Crystal & Symmetry & Theory & Result \\
\hline
Ga2PAs & P3m1 & DFT-PBEsol & volume of the unit cell 256.1 Å³; number of atoms in the cell 12 \\
H4 Sc1 Ti1 & R-3m & r²SCAN+rVV10 & unit cell volume (hexagonal axes, 18 atoms) 142.7 Å³ \\
Co1 Re2 Sn3 & Cmmm & DFT-r2SCAN & unit cell volume 230.5 Å³; number of atoms in the cell 12 \\
Cd1 Cu3 S5 Sb1 & C222 & r²SCAN+rVV10 & unit cell volume 2426 Å³; number of formula units Z 12 \\
C2 Nb1 V1 & R-3m & DFT (LDA) & cell volume (hexagonal axes, 12 atoms) 117.8 Å³ \\
chalcopyrite-type ZnSnSb$_2$ & - & DFT-HSE06 & unit-cell volume 506.5 Å³; number of atoms in the cell 16; volume per atom 31.66 Å³ \\
Cr1 V1 & Pm-3m & mBEEF & unit cell volume (2 atoms) 23.71 Å³ \\
Fe4 Ge3 Hf2 Nb2 Si4 & I4/mmm & DFT-r2SCAN & unit cell volume (Z = 4) 851.4 Å³ \\
Ba1 Cd2 Sb2 & P-3m1 & DFT-r2SCAN & volume of the unit cell 163.9 Å³; number of atoms in the cell 5; volume per atom 32.77 Å³ \\
Ag8 Cu1 Sb3 & P3m1 & HISS & volume of the conventional unit cell (Z = 1) 239.5 Å³; volume per atom 19.96 Å³ \\
Cl1 F23 Mo3 S1 & I4mm & optB86b-vdW & volume of the conventional unit cell 1019 Å³; number of formula units Z 2; volume per atom 18.20 Å³ \\
Cs1 La2 Te3 & R3m & DFT-r2SCAN & conventional cell volume (hexagonal axes, Z = 3) 727.0 Å³; volume per atom 40.39 Å³ \\